First-principles data

Measurements on unstrained SnS (Pnma) find a thermal conductivity of 3.03 W/(m K) (single crystal, 298 K, lattice part, before Se alloying). PBEsol gives α-SnS [Pnma] (+1% biaxial strain in the (100) plane) (remark: doubtful: it relaxed to a cell whose proportions differ from the given one's by over 8%) a lowest optical phonon frequency at Γ (imaginary shown as negative) of 39.68 cm^-1, a directionally averaged lattice thermal conductivity κ_L at 300 K of 1.907 W/mK and an average lattice thermal conductivity of the isotopically pure crystal at 300 K of 1.938 W/mK. the study of a defect in HSE06 (with r²SCAN's lattice and size correction) predicts that Mo on Lu's site in Lu3TaO7 [C2221] has an E_C − E_D (HSE06) of 2.28 eV, a HSE06 acceptor ionisation energy of the defect, measured from the top of the valence band of 4.05 eV and an ionisation energy of the defect's deepest level with respect to the nearer band edge (HSE06) of 2.37 eV. r²SCAN and HSE06 predicts that Sr4AlRuO8 [Cmmm] has a low-frequency dielectric constant of 17.3. r²SCAN shifted to the HSE06 gap predicts that NdPm2SmN4 [P2/m] (remark: 4f levels left out) has a calculated onset energy in excess of the band gap E_g of 0.06 eV, a photon energy at which the direct absorption coefficient reaches 10 μm⁻¹ of 0.79 eV, a coefficient of direct absorption for 589 nm light of 24 per μm and an ideal solar cell efficiency for a 0.5 μm thick absorber with direct absorption only of 19.1 %.